First-principles data

praseodymium diarsenide [P21/c] | HSE06 (remark: 4f levels left out) | theoretical energy band gap: 0.29 eV
ZnRhScMg(110) surface [F-43m], 9.0-Å-thick slab | BEEF-vdW | theoretical energy band gap: 0.00 eV
Al2K2Sb2O7 [P-3m1] | r²SCAN | theoretical energy band gap: 3.85 eV
Al3CuAu2 [P-3m1] | HSE06 | theoretical energy band gap: 0.00 eV
MgAs2 [I4122], +3.6% shear strain between [110] and [001] | DSH | theoretical energy band gap: 1.53 eV
Y2MgS3, (100) thin film, around 8 Å thick, {110} surface in the parent cubic setting, substitutional La on the outermost Y sites | HSE06 | theoretical energy band gap: 0.00 eV
HfLiON [I41md] | DD-RSH-CAM with spin-orbit coupling | theoretical energy band gap: 4.48 eV
titanium oxybromide [Pmmn] | r²SCANh | theoretical energy band gap: 1.53 eV [lab value: band gap 1.65 eV]
Ni2Y2Te [P-6m2], (0001) plane strained biaxially by -1% | HSEsol+SOC | theoretical energy band gap: 0.00 eV
Ni8GeSi2 [Immm] | HSE06 | theoretical energy band gap: 0.00 eV
RaYCuCoO5 [P4/nmm] | r²SCAN+U | theoretical energy band gap: 1.21 eV
Cu4BaAs2 [R-3m], (0001)-plane biaxial strain: +1.6%, cell clamped out of plane | LDA | theoretical energy band gap: 0.00 eV
Zn4SSe3 [Pm] | CAM-B3LYP | theoretical energy band gap: 5.12 eV
8H-silicon carbide [P63mc], (0001) plane strained biaxially by +1% | PBEsol | theoretical energy band gap: 1.61 eV [lab value: unstrained SiC (8H, P63mc): band gap 2.86 eV (indirect, exciton gap)]
HoK2F5 [Pnma] | HSE06 (remark: 4f levels left out) | theoretical energy band gap: 9.35 eV
Cu2CoLa6Ba3 [P-31m], ordered, space group P-31m, 33% unlike pairs | HSEsol | theoretical energy band gap: 0.00 eV